Computed values

- MoTcBr7 (space group C2/m): r²SCAN+rVV10 magnetic moment per formula unit 0.00 μB
- tetragonal Fe5 Ga4 Mn1 (space group P4/mmm): LDA (remark: another spin order may be lower) magnetic moment per formula unit 4.16 μB
- rhombohedral Br6 Sc1 Tl3 (space group R3̄): r²SCAN+rVV10 magnetic moment per formula unit 0.00 μB
- tetragonal Cs1 Mg1 P1 (space group P4/nmm): r²SCAN+rVV10 magnetic moment per formula unit 0.00 μB
- Tl3PbSBr3 (space group R3m): optB88-vdW magnetic moment per formula unit 0.00 μB
- IrCo6Ag5 (space group Cmmm): HSE12 (remark: another spin order may be lower) magnetic moment per formula unit 13.52 μB
- Ti2Ta3N6 (space group C2/m): r²SCAN magnetic moment per formula unit 0.00 μB
- CuCo4S8 (space group F-43m): r²SCAN magnetic moment per formula unit 0.00 μB